Simulation summary

- scandium yttrium nitride (Sc2YN3) in C2/m: DFT (PBE) cell volume (24 atoms) 303.6 Å³
- hafnium rhenium beryllium boride (HfReBeB) in Amm2: r2SCAN meta-GGA unit-cell volume 93.44 Å³, number of atoms in the cell 8, volume per atom 11.68 Å³
- LaNiGa2 in Cmcm: DFT (PBEsol) conventional cell volume (Z = 4) 306.7 Å³
- cesium vanadium chloride (CsVCl3) in P63/mmc: r2SCAN+U+rVV10 conventional cell volume (10 atoms) 268.2 Å³
- half-Heusler LuNiSb in F-43m: r2SCAN+rVV10 volume of the conventional unit cell (Z = 4) 238.1 Å³
- Pt4BiAs4P2 in Cc: r2SCAN meta-GGA unit cell volume 821.9 Å³, number of atoms in the cell 44
- Sn3Si in P3m1: DFT (PBEsol) cell volume V 122.8 Å³, number of atoms in the cell 4, volume per atom 30.70 Å³
- strontium oxide (Sr4O3) in P-43m: r2SCAN meta-GGA conventional cell volume (Z = 1) 185.8 Å³, volume per atom 26.54 Å³
- In2Ga2Se3S in Fmm2: DFT (PBEsol) unit-cell volume 769.0 Å³, number of formula units Z 4
- NiCo2O4 in Fd-3m: DFT (PBEsol) volume of the conventional unit cell 506.2 Å³, number of formula units Z 8, volume per atom 9.039 Å³
- potassium praseodymium erbium telluride (K3Pr2ErTe6) in C2/m: r2SCAN+rVV10 volume of the conventional unit cell (24 atoms) 873.1 Å³, volume per atom 36.38 Å³
- magnesium platinum oxide (MgPtO2) in R-3m: DFT (PBEsol) unit cell volume (hexagonal axes) 135.7 Å³, number of formula units Z 3
- Ho-211 (BaHo2CuO5): r2SCAN+U volume of the unit cell (Z = 4) 484.9 Å³
- wolframite-type MgWO4 in P2/c: BEEF-vdW unit cell volume (Z = 2) 136.8 Å³
- PtAl2I2 in P-3m1: r2SCAN+rVV10 unit cell volume (5 atoms) 146.8 Å³
- cadmium zinc oxide (CdZnO2) in I-42d: HSE06 hybrid DFT cell volume V (16 atoms) 222.9 Å³, volume per atom 13.93 Å³